Ba2Ni in P63mc by r²SCAN+rVV10 -> energy above the hull (EAH) 111 meV/atom, atomization energy per atom 3.01 eV per atom, total DOS at the Fermi energy 0.45 per eV per atom, γ$_{bare}$ 3.18 mJ/(mol K²), theoretical density 4.44 g/cm³